{"compound": "SrIn(PO4)2", "space_group": "C2/m", "method": "r2SCAN meta-GGA", "C11 [GPa]": 79.0, "C12 [GPa]": 32.7, "C13 [GPa]": 31.9, "C22 [GPa]": 161, "C23 [GPa]": 67.5, "C33 [GPa]": 115}
{"compound": "W3Ta3B4", "space_group": "Amm2, #38", "method": "r2SCAN meta-GGA", "C44 [GPa]": 245, "C55 [GPa]": 245, "C66 [GPa]": 238}
{"compound": "MgY2BaO5", "space_group": "Immm, #71", "method": "r2SCAN meta-GGA", "C44 [GPa]": 60.9, "C55 [GPa]": 121, "C66 [GPa]": 51.2}
{"compound": "ZnFe3Hf4", "space_group": "P4/mmm, #123", "method": "r2SCAN meta-GGA", "C11 [GPa]": 244, "C12 [GPa]": 82.2, "C13 [GPa]": 86.9, "C33 [GPa]": 238, "C44 [GPa]": 61.1, "C66 [GPa]": 69.2}
{"compound": "Al2Pd7Ca3", "space_group": "R-3m, #166", "method": "r2SCAN meta-GGA", "C11 [GPa]": 166, "C12 [GPa]": 71.5, "C13 [GPa]": 68.2, "C33 [GPa]": 182, "C44 [GPa]": 34.8, "C14 [GPa]": 10.1}
{"compound": "CoAs4F18", "space_group": "P21/c, #14", "method": "r²SCAN+U+rVV10", "C46 [GPa]": -0.1}
{"compound": "cadmium sulphide", "space_group": "R3m, #160", "method": "r²SCAN+rVV10 and r²SCAN", "C11 [GPa]": 86.1, "C12 [GPa]": 55.2, "C13 [GPa]": 47.7, "C33 [GPa]": 94.8, "C44 [GPa]": 13.7, "C14 [GPa]": 2.5}
{"compound": "In9Mg2Ba3", "space_group": "Immm, #71", "method": "r2SCAN meta-GGA", "C44 [GPa]": 25.0, "C55 [GPa]": 21.7, "C66 [GPa]": 29.7}
{"compound": "Ti2As", "space_group": "I4/mmm, #139", "method": "r2SCAN meta-GGA", "C11 [GPa]": 202, "C12 [GPa]": 117, "C13 [GPa]": 95.3, "C33 [GPa]": 281, "C44 [GPa]": 56.2, "C66 [GPa]": 112}
{"compound": "CaGeS2", "space_group": "Pmc21", "method": "r2SCAN meta-GGA", "C44 [GPa]": 15.7, "C55 [GPa]": 32.5, "C66 [GPa]": 54.2}
{"compound": "Mn4Ti3Si4", "space_group": "Immm, #71", "method": "r2SCAN meta-GGA", "C11 [GPa]": 201, "C12 [GPa]": 98.8, "C13 [GPa]": 108, "C22 [GPa]": 278, "C23 [GPa]": 53.9, "C33 [GPa]": 273}
{"compound": "La2RhPd3In2", "space_group": "P3m1", "method": "r2SCAN meta-GGA", "C11 [GPa]": 140, "C12 [GPa]": 83.3, "C13 [GPa]": 60.1, "C33 [GPa]": 113, "C44 [GPa]": 28.6, "C14 [GPa]": 3.1}